Ag2HgGeO4 in Fmm2 | HSE06+SOC | largest principal hole effective mass 4.4 m_0 | m_h* (DOS) 4.1 m_0 | valence-band effective DOS at room temperature 2.1e+20 per cm³